Computed values

With r2SCAN, we obtain for Sc5Co8Sn3 (space group Pm-3m) a total magnetic moment of 0.00 μB/formula unit.

With r2SCAN, we obtain for SrPb₂As₂ (space group P-3m1) a total magnetic moment of 0.00 μB/formula unit.

Calculations on glaserite-type thallous molybdate (space group P-3m1) with r²SCAN+rVV10 yield a total magnetic moment of 0.00 μB/formula unit.

Calculations on α-cobaltous sulfate with r2SCAN yield a total magnetic moment of 0.00 μB/formula unit.

Calculations on SrTi₄Zn (space group P-3m1) with r²SCAN+rVV10 (remark: the magnetic order is undecided) yield a total magnetic moment of 0.27 μB/formula unit.

With r2SCAN, we obtain for Sc2AuAl3 (space group R-3m) a total magnetic moment of 0.51 μB/formula unit.

With r²SCAN+rVV10, we obtain for La₂NiO₂ (space group I4/mmm) (remark: doubtful: the cell's symmetry or starting geometry may have kept it from a lower structure; another spin order may be lower) a total magnetic moment of 1.05 μB/formula unit.

With PBEsol, we obtain for V₃Cr₄ (space group R3m) a total magnetic moment of 0.00 μB/formula unit.